Task: estimate the DFT (r2SCAN) result for Ba₂PdPtGa₆ (R3̄m).
Answer: shortest Pd–Ga bond length 2.46 Å, shortest Pt–Ga bond length 2.58 Å and shortest Ba–Ga bond length 3.54 Å

Q: What does r²SCAN+U give for AgNiAuO₄ (Imma) (absolute temperature 300 K)?
A: The frequency ω at which the normalized cumulative κL of 100 nm grains reaches 50% is 53 cm⁻¹ and the frequency ω at which the normalized cumulative κL of 100 nm grains reaches 90% is 235 cm⁻¹.